First-principles data

## C10H16Ag2Br4N4 (space group P21/c)
r2SCAN+rVV10 results
cell volume (Z = 2): 874.1 Å³

## AlZr2C (space group R3m)
DFT-PBEsol results
cell volume (hexagonal axes): 203.8 Å³
number of formula units Z: 3
volume per atom: 16.98 Å³

## BaNaH3 (space group R-3c)
DFT (r2SCAN) results
cell volume (hexagonal axes): 474.9 Å³
number of atoms in the cell: 30

## B2 CoSi
DFT-PBE results
cell volume (Z = 1): 21.58 Å³

## Zn2Cd2SeTe3 (space group P-4m2)
vdW-DF results
cell volume: 267.3 Å³
number of formula units Z: 1

## SnSiC2 (space group P-4m2)
PET-OMAD-S (machine-learned potential) results
cell volume: 51.53 Å³
number of formula units Z: 1
volume per atom: 12.88 Å³

## MgTiRuIr (space group Imm2)
DFT (r2SCAN) results
cell volume (Z = 2): 116.2 Å³
volume per atom: 14.52 Å³

## CoV2Hf (space group R3m)
DFT (r2SCAN) results
cell volume (hexagonal axes): 709.0 Å³
number of atoms in the cell: 48

## AlMnBaF7 (space group C2/c)
r2SCAN+U results
cell volume: 1034 Å³
number of formula units Z: 8
volume per atom: 12.92 Å³

## Pb4RbCs3Br12 (space group Im-3m)
DFT-PBEsol results
cell volume (40 atoms): 1617 Å³

## ZrCoF6 (space group R-3)
DFT (r2SCAN) results
cell volume (hexagonal axes, Z = 3): 391.7 Å³

## Pt2SSeTe2 (space group P3m1)
PBE+D3(BJ) results
cell volume: 128.6 Å³
number of formula units Z: 1

## AuKO2 (space group Pmmm)
DFT (r2SCAN) results
cell volume (4 atoms): 63.92 Å³
volume per atom: 15.98 Å³

## smithsonite (ZnCO3) (space group R-3c)
vdW-DF-cx results
cell volume (hexagonal axes, Z = 6): 281.1 Å³

## MoK2OF5 (space group I4mm)
hybrid DFT (HSE06) results
remark: doubtful: two programs disagree under PBEsol
cell volume: 318.8 Å³
number of atoms in the cell: 18

## TaYBa2O6 (space group I4/m)
DFT (r2SCAN) results
cell volume: 301.8 Å³
number of formula units Z: 2

## AlNiRh2 (space group Fm-3m)
PET-OMat-S (machine-learned potential) results
cell volume: 210.3 Å³
number of formula units Z: 4

## RuTa (space group P4/mmm)
RPBE results
cell volume (Z = 1): 32.51 Å³
volume per atom: 16.26 Å³

## DyPmTl2S4 (space group P2/m)
r2SCAN+rVV10 results
cell volume (Z = 1): 211.4 Å³

## NaNbO2 (space group P-6m2)
LAK results
cell volume (Z = 1): 46.14 Å³

## Cd3Mg2Se4Te (space group Imm2)
DFT (LDA) results
cell volume: 551.6 Å³
number of atoms in the cell: 20

## PtNiO4 (space group P2/m)
vdW-DF-cx results
cell volume: 65.09 Å³
number of formula units Z: 1

## AlZr3 (space group Pm-3m)
DFT-PBEsol results
cell volume (4 atoms): 81.18 Å³

## Ca5Ba3 (space group R-3m)
DFT (r2SCAN) results
cell volume (hexagonal axes, 24 atoms): 1216 Å³